gold bismuth antimonide AuBi2Sb (R-3m, #166), neutral V_Sb, simulation box of 28 atoms by DFT (LDA) -> mean density of states in a window of roughly ±0.4 eV centred on E_F 0.487 states/eV per atom
manganese fluoride MnF3 (Pm-3m, #221) by r²SCAN+U -> Mn-3d N(E_F) per eV per Mn atom 0.32, F-2p N(E_F) per eV per F atom 0.053
magnesium mercury sulfide Mg2HgS3 (Fdd2, #43), Li_Mg, Wyck. 16b, frac. coords. 0.0 0.17 0.5 by r²SCAN with HSE06 band edges -> emission linewidth at room temperature for electron capture by the 0 charge state 0.48 eV
a-Te50S45Si5 by r²SCAN+rVV10 (remark: a learned potential made the glass; this method failed its lab check; its conductivities tend to be low) -> thermal conductivity (Allen-Feldman, 600 K) 0.144 W/m-K
CuO (P42/mmc), Cr substituting for Cu, 1 in 16 by DFT-r2SCAN -> mean density of states in a window of roughly ±0.4 eV centred on E_F 0.178 states/eV per atom, near-E_F spin polarization 7.93 %, net magnetic moment of the simulation cell (spin only) 2.992 μ_B, maximum local spin moment 2.874 μ_B
Ca5Ge5Si2 (C2/m) by DFT-r2SCAN -> Bader partial charge averaged over Ca sites 1.36 e, Bader partial charge averaged over Ge sites -1.11 e, Bader partial charge averaged over Si sites -0.64 e
yttrium gold boride Y2AuB2 (Cmmm, #65) by DFT-r2SCAN -> Y 4d orbital occupancy per atom 2.0, DOS-weighted average of E − E_F over occupied Y 4d states -2.62 eV, Au 5d orbital occupancy per atom 9.6, DOS-weighted average of E − E_F over occupied Au 5d states -4.93 eV, B 2p orbital occupancy per atom 2.5, DOS-weighted average of E − E_F over occupied B 2p states -3.47 eV
thallium lead manganese chloride TlPbMnCl6 (P1, #1) by r²SCAN+U+rVV10 -> magnitude of e²qQ/h at the Mn site 15.1 MHz, frequency of the uppermost Mn NQR line 4.45 MHz
CsSb2S4 (P-1), at 300 K by r²SCAN+rVV10 -> upper cut-off frequency enclosing 50% of the integrated spectral thermal conductivity κ(ω) 26 cm⁻¹, upper cut-off frequency enclosing 90% of the integrated spectral thermal conductivity κ(ω) 88 cm⁻¹
LaMg4Ni intermetallic (Pmma, #51) by DFT-r2SCAN -> Re ε_r at 633 nm wavelength -10, Im(ε) at 633 nm 18
Aurivillius-phase Bi2W2O9 (Pbcn, #60), O_i, optimal growth conditions for forming the defect by r²SCAN with HSE06 band edges (remark: further charges may be stable) -> E_form (E_F at midgap) 2.77 eV
Ga7Sn6 intermetallic (R-3m, #166) by DFT-r2SCAN -> ε_2 at 3 eV excluding the intraband (Drude) term 7.9, ε_2 at 5 eV excluding the intraband (Drude) term 1.7
Zr2Pt2GaAl intermetallic (P-6m2, #187), under +4.5% shear between [1-100] and [0001] by DFT-r2SCAN -> mean density of states in a window of roughly ±0.2 eV centred on E_F 0.576 states/eV per atom, elastic strain energy 5.607 meV atom⁻¹, shearing stress (τ) 2.239 GPa
beryllium mercury zinc sulfide Be2Hg2ZnS5 (I-4m2, #119), ε_[110] = -2.4%, uniaxial by DFT-HSE06 -> calculated bandgap energy 2.0 eV
LiAg2SbCl6 (R3, #146) by DFT-r2SCAN -> energy above the hull (EAH) 42 meV atom⁻¹, E_coh 2.81 eV atom⁻¹, density 3.86 g/cm3, E_form (SOC) -1.039 eV atom⁻¹
NaCeAu2P2 (P-3m1) by DFT-r2SCAN -> ε_2 at 3 eV excluding the intraband (Drude) term 13, ε_2 at 5 eV excluding the intraband (Drude) term 7.2
C13H13NO2S (P2_1, #4) by r²SCAN+rVV10 -> cell volume per atom 9 Å3/atom
CuRuAl2 intermetallic (P4/mmm, #123), superlattice, 4/4 stacking by DFT-HSE06 -> mean density of states in a window of roughly ±0.4 eV centred on E_F 0.294 states/eV per atom
MgTe (R3m), electrons by HSE06 + SOC -> maximum power factor per unit relaxation time (PF/τ) at 600 K 39 ×10¹⁰ W/(m K² s), maximum power factor per unit relaxation time (PF/τ) at 900 K 73 ×10¹⁰ W/(m K² s)
LiAg2VSe4 (I-42m) by r²SCAN+rVV10 shifted to the HSE06 gap -> calculated blueshift of the absorption onset from the bandgap 0.50 eV, lowest photon energy with direct absorption coefficient α_dir ≥ 10 μm⁻¹ 1.71 eV, linear absorption coefficient (direct transitions, 589 nm) 45 per μm, ideal PCE at 0.5 μm absorber thickness (direct transitions only) 17.8 %
LaCuTeS (R-3m, #166) by r²SCAN+rVV10 -> mean atoms-in-molecules (AIM) basin volume for La 21.5 Å³, mean atoms-in-molecules (AIM) basin volume for Cu 16.6 Å³, mean atoms-in-molecules (AIM) basin volume for Te 35.6 Å³, mean atoms-in-molecules (AIM) basin volume for S 28.6 Å³
Sr2Mg4CuAu intermetallic (Amm2, #38), superlattice, 1/1 stacking by PET-MAD-S 1.6 (machine-learned potential) -> bulk modulus 36 GPa
Ag2MnSiSSe3 (Cm, #8) by DFT-PBEsol -> magnetic moment 0.6 μ_B/atom
BaSr2CaPt intermetallic (P4/mmm, #123) by DFT-r2SCAN -> R(450 nm) 40 %, R(550 nm) 50 %, R(633 nm) 49 %, R(650 nm) 50 %